Compound	Symmetry	Case	Method	Result
Pt1 Ta1	Cmcm	(010) biaxial strain, ε = -1.5%	HSE	lowest zone-center optical phonon frequency (negative if imaginary) 93.45 cm⁻¹
Pd1 Zr8	I4/mmm	same cell size and shape as Ta₈Pd	PET-MAD-S 1.6 (machine-learned potential)	lowest zone-center optical phonon frequency (negative if imaginary) 44.76 cm⁻¹
Ga12 Nb1	Im3̄	-	GGA-PBEsol	lowest zone-center optical phonon frequency (negative if imaginary) 65.17 cm⁻¹
La4 Ni1 Pt3 Si4	C2	at 0.5 GPa	GGA-PBEsol	lowest zone-center optical phonon frequency (negative if imaginary) 62.18 cm⁻¹
Ni2PdCuIn8	P422	-	PET-OMat-S (machine-learned potential)	lowest zone-center optical phonon frequency (negative if imaginary) 45.50 cm⁻¹
ZrCu2Ga	Fm-3m	-	PET-OMat-S (machine-learned potential)	lowest zone-center optical phonon frequency (negative if imaginary) 136.5 cm⁻¹
Be5 S1 Te4	R3m	(101̄0) biaxial strain, ε = +2%	HSE	lowest zone-center optical phonon frequency (negative if imaginary) 49.70 cm⁻¹
Ag1 As1 Cu2 Te4	I4̄2m	-	GGA-PBEsol	lowest zone-center optical phonon frequency (negative if imaginary) 37.30 cm⁻¹; directionally averaged lattice thermal conductivity κ_L at 300 K 3.009 W m-1 K-1; phonon thermal conductivity κ_ph in the plane normal to c at 300 K 3.266 W m-1 K-1; lattice thermal conductivity κ_L along c at 300 K 2.493 W m-1 K-1; isotropic average of the lattice thermal conductivity tensor at 300 K in the absence of isotopic disorder 3.035 W m-1 K-1
NaAlSnS4	I-4	-	r²SCAN	lowest zone-center optical phonon frequency (negative if imaginary) 89.70 cm⁻¹
H2 N1 Na1	P4̄2₁m	(001) biaxial strain, ε = -1%	DFT-LDA	lowest zone-center optical phonon frequency (negative if imaginary) 160.4 cm⁻¹
Bi1 O4 Ta1	I4₁/a	-	WC	lowest zone-center optical phonon frequency (negative if imaginary) 45.16 cm⁻¹
La6InAgZn4	I4/mmm	+2.4% uniaxial strain along [001]	PET-OMat-S (machine-learned potential)	lowest zone-center optical phonon frequency (negative if imaginary) 25.89 cm⁻¹
Li6 O1 Te2	Fm3̄m	-	GGA-PBEsol	lowest zone-center optical phonon frequency (negative if imaginary) 89.79 cm⁻¹; relative permittivity ε_r (electronic contribution, averaged over directions) 6.174; static refractive index n(0) averaged over directions 2.485; linear birefringence (e-ray index minus o-ray index) 0.000
S4 Te1 Zn5	P3m1	uniaxial ε_[11̄00] = -3%, ε_⊥ = 0	PET-OMAD-S (machine-learned potential)	lowest zone-center optical phonon frequency (negative if imaginary) 20.19 cm⁻¹
Al4 In1 P4 Sb1	R3m	uniaxial strain ε = +3% along [112̄0]	GGA-PBEsol	lowest zone-center optical phonon frequency (negative if imaginary) 38.66 cm⁻¹
Au1 Na1 S2	Pmmm	-	GGA-PBEsol	lowest zone-center optical phonon frequency (negative if imaginary) 46.79 cm⁻¹